Computed values

formula; symmetry; system; experiment; functional; remark; result
orthorhombic Ag3Sn (100)/rhombohedral InSe (0001) contact; -; -; -; r²SCAN+rVV10 with HSE06 band edges; this method failed a lab check: a barrier's change between two metals on one substrate; "electron barrier -0.15 eV; hole barrier 1.27 eV"
hexagonal hafnium niobium indium carbide (HfNbInC); P-6m2; -; -; r²SCAN; -; "density 9.99 g/cm³; energy above competing phases 7 meV/atom; states at Fermi level 0.33 per eV per atom"
orthorhombic calcium bismuth telluride (Ca3BiTe); Cmce; 600 K; -; r²SCAN+rVV10; -; "lattice thermal conductivity (a) 0.50 W/(m K); lattice thermal conductivity (b) 0.76 W/(m K); lattice thermal conductivity (c) 0.71 W/(m K)"
monoclinic Al1 B1 Li2 O4; P2_1/c; conduction-band electrons; -; r²SCAN+SOC; -; "Seebeck coefficient at 300 K (doping 1e+18 per cm³) -421 μV/K; Seebeck coefficient at 300 K (doping 1e+19 per cm³) -229 μV/K; Seebeck coefficient at 300 K (doping 1e+20 per cm³) -77 μV/K"
monoclinic zinc gallium vanadium oxide (ZnGaVO4); C2/m; -; -; r²SCAN+U; -; "quadrupole coupling size (V) 10.6 MHz; highest NQR line (V) 2.23 MHz"
B1 BaO; -; -; -; r²SCAN; -; volume 21.3 Å³ per atom
rhombohedral aluminum ruthenium fluoride (AlRuF6); R-3; -; -; r²SCAN shifted to the HSE06 gap; -; "refractive index at long wavelengths 1.57; electronic permittivity 2.47; refractive index at 589 nm 1.59; birefringence at long wavelengths 0.001; birefringence at 589 nm 0.004; Abbe number 36"
CaAu2O4; I41/a; at 300 K; -; r²SCAN; -; "cubic forces at classical thermal displacements percent of harmonic 14; four phonon percent of heat carrying phonons scattering 4; tunnelling percent of conductivity 2"
orthorhombic intermetallic CsRbMgPb; Ama2; -; -; r²SCAN; -; "nearest neighbours (Mg–Pb) 2.84 Å; nearest neighbours (Rb–Pb) 4.03 Å; nearest neighbours (Cs–Rb) 4.04 Å"
monoclinic cesium thallium molybdenum chloride (CsTl2MoCl6); P2_1/c; -; -; r²SCAN+U+rVV10; -; "sizes of spin moments (with spin-orbit coupling, Mo) 2.15 μB; net spin moment (with spin-orbit coupling) 3.00 μB per formula unit"
zinc-blende SiGe; F-43m; fluorine interstitial, ordered alloy structure; -; HSE06; F_i can rearrange into a lower defect; net spin moment (charge -1) 0 μB
trigonal In1 O3 Si1; P-31m; (0001) facet, In termination above 3 O, from the bulk band edges; -; r²SCAN; -; surface ionization energy 6.02 eV
Ti(HPO3)2; P-3; -; -; r²SCAN+U+rVV10; -; "electrons per atom (filled shells, O 2p) 5.0; band centre from the valence band top (filled shells, O 2p) -2.54 eV"
cattierite (CoS2); -; -; saturation moment per atom = 0.28 μB (pyrite); OFR2; -; net magnetic moment 0.33 μB per atom
monoclinic Eu1 O4 Te1; P2; -; -; r²SCAN; -; net magnetic moment 1.00 μB per atom
orthorhombic thallium silver telluride (TlAgTe); Pnma; hydrogen interstitial, growth conditions most conducive to defect formation; -; r²SCAN+rVV10 with HSE06 band edges; -; formation energy with Fermi level in mid gap 1.62 eV
tetragonal hafnium chromium silicide (Hf4Cr4Si7); I4/mmm; -; -; r²SCAN; -; "shear modulus 109 GPa; Young's modulus 262 GPa; Poisson ratio 0.20; density 8.33 g/cm³; hydrostatic bulk modulus 143 GPa; universal anisotropy index 0.02"
Ga7As2Sb5; Cm; neutral Sb-on-Ga antisite (site 6 of 7), 42-atom cell, from the pure elements; -; MACE-MPA-0 (machine-learned potential); -; formation energy 0.98 eV
trigonal C1 I2 Sc2; P-3m1; (0001) biaxial strain, ε = -0.5%; -; vdW-DF3-opt1; -; "energy relative to the unstrained cell 0.652 meV/atom; mean in-plane stress, positive in tension -0.741 GPa"
LaNi4Rh; Cmmm; -; -; r²SCAN; -; mean spins with what they induce (Rh) 0.29 μB
monoclinic cesium erbium neptunium sulfide (Cs3Er2NpS6); C2/m; -; -; r²SCAN+rVV10; -; "electron density of states mass 0.82 m_e; effective density of conduction states at 300 K 1.9e+19 per cm³; distance to the next conduction band of its spin 0.03 eV; hole mass 8.2 m_e; hole density of states mass 7.1 m_e; effective density of valence states at 300 K 4.8e+20 per cm³"
tetragonal intermetallic V2CrNi; P4/mmm; -; -; r²SCAN; -; "states at the Fermi level per eV per atom of its element (V 3d) 0.58; states at the Fermi level per eV per atom of its element (Cr 3d) 0.26; states at the Fermi level per eV per atom of its element (Ni 3d) 0.32"
Rb3Pm2DyO6; C2/m; -; -; r²SCAN; -; "electron mass (at 9° from c) 0.63 m_e; electron mass (across that direction) 0.60 m_e"
monoclinic Pb4 Se3 Sn2 Te3; C2/m; -; -; PET-OMAD-S (machine-learned potential); -; formation energy -0.41 eV per atom